First-principles data

* RuNa3H7 (space group P42/mnm): r²SCAN elastic constant (C11) 62.8 GPa, elastic constant (C12) 13.2 GPa, elastic constant (C13) 15.9 GPa, elastic constant (C33) 61.0 GPa, elastic constant (C44) 18.4 GPa, elastic constant (C66) 13.6 GPa
* PtZrGe (space group F-43m): r²SCAN elastic constant (C11) 225 GPa, elastic constant (C12) 124 GPa, elastic constant (C44) 80.4 GPa
* AlPt3Ca3 (space group Cmcm): r²SCAN elastic constant (C11) 132 GPa, elastic constant (C12) 59.9 GPa, elastic constant (C13) 60.9 GPa, elastic constant (C22) 96.8 GPa, elastic constant (C23) 58.0 GPa, elastic constant (C33) 113 GPa
* Ti4SiC2S (space group P-6m2): r²SCAN elastic constant (C11) 335 GPa, elastic constant (C12) 88.5 GPa, elastic constant (C13) 103 GPa, elastic constant (C33) 358 GPa, elastic constant (C44) 156 GPa
* Sm2Mo2O7 (space group I41/a): r2SCAN+U elastic constant (C11) 311 GPa, elastic constant (C12) 141 GPa, elastic constant (C13) 134 GPa, elastic constant (C33) 309 GPa, elastic constant (C44) 89.1 GPa, elastic constant (C66) 93.1 GPa
* C2H7NO3S (space group P21/c): r2SCAN+rVV10 elastic constant (C44) 10.6 GPa, elastic constant (C55) 15.9 GPa, elastic constant (C66) 12.1 GPa, elastic constant (C15) -3.5 GPa, elastic constant (C25) 4.0 GPa, elastic constant (C35) 2.6 GPa
* Y2O3 (space group R-3c): r²SCAN elastic constant (C11) 271 GPa, elastic constant (C12) 135 GPa, elastic constant (C13) 94.7 GPa, elastic constant (C33) 182 GPa, elastic constant (C44) 68.0 GPa, elastic constant (C14) 8.6 GPa
* InBa5 (space group C2/m): r²SCAN elastic constant (C11) 19.9 GPa, elastic constant (C12) 6.5 GPa, elastic constant (C13) 2.9 GPa, elastic constant (C22) 22.9 GPa, elastic constant (C23) 6.8 GPa, elastic constant (C33) 16.0 GPa
* Ga3PdMg2 (space group Pmm2): r²SCAN elastic constant (C11) 73.4 GPa, elastic constant (C12) 58.0 GPa, elastic constant (C13) 20.2 GPa, elastic constant (C22) 131 GPa, elastic constant (C23) 85.9 GPa, elastic constant (C33) 170 GPa
* KAsClF3 (space group P-1): r²SCAN elastic constant (C11) 28.8 GPa, elastic constant (C12) 10.4 GPa, elastic constant (C13) 15.2 GPa, elastic constant (C22) 28.8 GPa, elastic constant (C23) 13.2 GPa, elastic constant (C33) 37.3 GPa
* KGdC2O6 (space group C2/c): r²SCAN elastic constant (C11) 90.2 GPa, elastic constant (C12) 86.3 GPa, elastic constant (C13) 28.5 GPa, elastic constant (C22) 135 GPa, elastic constant (C23) 8.3 GPa, elastic constant (C33) 77.5 GPa
* Al7Cu2Y2Ca (space group R-3m): r²SCAN elastic constant (C11) 168 GPa, elastic constant (C12) 37.7 GPa, elastic constant (C13) 49.1 GPa, elastic constant (C33) 178 GPa, elastic constant (C44) 70.6 GPa, elastic constant (C14) -3.4 GPa